1. Sr3Al2Sn2 [Immm]: r2SCAN+rVV10, with independent particles film extinction coefficient at 248 nm 2.07, thin-film refractive index (n) at λ = 248 nm 1.27
2. chalcopyrite AgInTe₂: r2SCAN+rVV10 with the gap of HSE06, with independent particles film extinction coefficient at 248 nm 2.06, thin-film refractive index (n) at λ = 248 nm 2.75